Computed values

At the r²SCAN level, Zr6FeNi (Amm2) shows an electrons per atom (filled shells, Zr 4d) of 3.1, a band centre from the Fermi level (filled shells, Zr 4d) of -1.60 eV, an electrons per atom (filled shells, Fe 3d) of 6.8, a band centre from the Fermi level (filled shells, Fe 3d) of -2.01 eV, an electrons per atom (filled shells, Ni 3d) of 8.8 and a band centre from the Fermi level (filled shells, Ni 3d) of -2.59 eV.
At the r2SCAN+rVV10 level, neutral Va_Bi in telluronevskite (Bi3TeSe2) shows a change of the net moment by a vacancy of 0.00 μB.
At the GGA-PBEsol level, KClF6 (R-3m) (biaxially strained by +1.6% in the (11-20) plane) (remark: doubtful: two programs disagree under PBEsol) shows a mean electron effective mass of 1.95 m_e.
At the r²SCAN level, SrNb15N20 (Cm) shows a density of 6.94 g/cm³, an energy above competing phases of 105 meV/atom, a cohesive energy of 6.53 eV/atom and a states at Fermi level of 0.18 per eV per atom.
At the GGA-PBEsol level, In4BAs5 (I-4) shows a shear modulus (Hill average) of 34.16 GPa, a Young's modulus (Hill average) of 87.23 GPa, an elastic constant C11 of 102.0 GPa, an elastic constant C12 of 41.73 GPa, an elastic constant C13 of 49.85 GPa and an elastic constant C33 of 99.06 GPa.
According to SG4, ScNi4Zn (F-43m) has a density of states within about 0.2 eV of the Fermi level of 0.648 states/eV per atom.
According to HSE06+BSE, pyrite-type SiN2 (+2.4% (001) biaxial strain, out-of-plane dimension fixed) has a refractive index at 589 nm with excitons of 2.385.
At the r²SCAN level, KNaCmF6 (P-3) shows a volume of 14.1 Å³/atom.
According to r2SCAN+rVV10 shifted to the HSE06 gap, BaAuSbTe3 (P21/m) has a refractive index at long wavelengths of 3.69, an electronic permittivity of 13.6, a refractive index at 589 nm of 4.96, a birefringence at long wavelengths of 0.303, a birefringence at 589 nm of 1.059 and an onset of direct absorption at 1 per μm of 1.34 eV.
At the r2SCAN+rVV10 level, VS3 (P2_1/m) shows a mean Bader basin volume (V) of 8.4 Å³ and a mean Bader basin volume (S) of 20.0 Å³.
According to r2SCAN+rVV10, TlIn5S6 (P21/m) has a field gradient Vzz (Tl) of 6.22 ×10²¹ V/m² and a field gradient's asymmetry (Tl) of 0.27.
At the r²SCAN level, NaPu4O12 (C2/m) shows a nearest neighbours (Pu–O) of 1.83 Å and a nearest neighbours (Na–O) of 2.34 Å.
At the r²SCAN level, the (100) Y2PdAu surface (P2_1/m) (outermost layer 2 Y, subsurface PdAu) shows a work function of 3.08 eV.
According to r²SCAN, V2CrGa (Ama2) has a states at the Fermi level of 0.69 per eV per atom.
According to r²SCAN, ZrTiTe4 (P2/m) has an electron phonon coupling lambda of 0.35, a three lowest branches share of lambda of 20 %, a superconducting temperature of 0.00 K, a superconducting temperature anisotropic of 0.20 K, a Sommerfeld coefficient with phonon enhancement of 5.6 mJ/(K² mol of formula units) and a states of both spins at Fermi level of 0.29 per eV per atom.
At the r2SCAN+U level, SrAg2PuF8 (Pmmm) shows a net magnetic moment of 0.00 μB/atom.
According to r²SCAN, the (101) Rb2Co3S4 surface (Ibam) (outermost layer S, subsurface S, from the bulk band edges) has a surface electron affinity of 3.56 eV.
According to r²SCAN, MnIr3 (I4/mmm) has a mean Bader charge (Mn) of 0.99 e and a mean Bader charge (Ir) of -0.33 e.
According to r2SCAN+U shifted to the HSE06 gap, Na3MgMn2O6 (P1) has a refractive index at 589 nm (at 23° from c) of 1.95, a refractive index at 589 nm (at 58° from b) of 2.13 and a refractive index at 589 nm (at 29° from a) of 2.18.
According to r²SCAN, HfZr5Zn4 (P4/mmm) has a wavelength (dip in reflectance) of 720 nm and a reflectance (dip in reflectance) of 51 %.
According to r2SCAN+rVV10, K2Li2TeSe (P4mm) has a hole mass (in the ab plane) of 0.75 m_e.
At the r²SCAN level, Sc2Au4ZnIn (R-3m) shows a permittivity at 633 nm (ε1) of -7.8 and a permittivity at 633 nm (ε2) of 10.
At the r2SCAN+rVV10 level, CsAg2AuBr8 (P-1) shows a volume of 31.4 Å³/atom.
According to r²SCAN, BiSc2O2 (I4/mmm) has a plasma frequency of 5.13 eV, a rms Fermi velocity of 12.6 ×10⁵ m/s, a resistivity times mean free path of 23.5 ×10⁻¹⁶ Ω m², a lowest plasma frequency of 0.41 eV, a highest plasma frequency of 6.28 eV and a resistivity times mean free path along best axis of 15.7 ×10⁻¹⁶ Ω m².
At the HSE06 level, RbLiZnF6 (P312) (-1.5% uniaxial strain along [0001]) shows a density of states within about 0.2 eV of the Fermi level of 0.858 states/eV per atom.
At the r²SCAN level, BiFeB2O6 (R-3) (remark: not the ground state) shows a net magnetic moment of 0.50 μB/atom.
At the LDA level, GaB (R3m) shows a density of states within about 0.2 eV of the Fermi level of 0.204 states/eV per atom and a mean Fermi velocity of 12.57 10⁵ m/s.
According to r²SCAN, the (001) surface of Ti3Pt4Bi2Sb2 (I-42m) (ending in half a plane of TiBi2 over 2 Pt) has an outer atoms move out from slab middle (Ti) of -0.23 Å and an outer atoms move out from slab middle (Bi) of 0.03 Å.
According to PBEsol + SOC, ThPd2Si2 (I4/mmm) has a root mean square Fermi speed of 0.58 ×10⁶ m/s, a coupling weighted logarithmic mean phonon energy of 15 meV, a coupling weighted root mean square phonon energy of 21 meV, a lambda times mean square phonon energy of 160 meV², a phonon energy below which half of lambda lies of 13 meV and a highest phonon energy of 52 meV.
At the r2SCAN+rVV10 level, ZnSnGe2Cl8 (P-1) shows a volume of 26.0 Å³/atom.
At the r²SCAN level, YTeBr (P4/nmm) (remark: without LO-TO splitting) shows a highest zone-center phonon frequency of 193 cm-1.
At the HSE06 level, Al vacancy in ScAlTeO6 (P-31c) (remark: further charges may be stable) shows a transition level above valence band (+2/+1) of 1.08 eV, a transition level below conduction band (+2/+1) of 4.21 eV, a transition level above valence band (+1/-1) of 1.47 eV, a transition level below conduction band (+1/-1) of 3.82 eV, a transition level above valence band (-1/-3) of 1.95 eV and a transition level below conduction band (-1/-3) of 3.34 eV.